calcium lead osmium oxide (Ca2PbOsO6) [R3] was studied in r2SCAN meta-GGA, where its product of resistivity and electron mean free path along the least favourable axis equals 68.4 ×10⁻¹⁶ Ω m² and its charge-current spin polarization Pj equals 100 %. Within r2SCAN meta-GGA, a C–S defect pair (C_O–S_O) in monoclinic Ga2O3 is found to have a (2+/0) defect level above the top of the valence band of 1.00 eV. intermetallic Cs2NaBi [P6_3/mmc] (at 300 K) was studied in r²SCAN+rVV10, where its median mean free path of heat-carrying phonons equals 10 nm, its thermal-conductivity-weighted median phonon group velocity equals 1.1 km/s and its median phonon scattering time for heat-carrying modes equals 8.2 ps. Within HSE06 hybrid DFT, intermetallic TiCo2Al2 [I4/mmm] (at 4 GPa) (remark: doubtful: it relaxed to a cell whose proportions differ from the given one's by over 8%) is found to have a net magnetization of 0.68 Bohr magnetons per atom.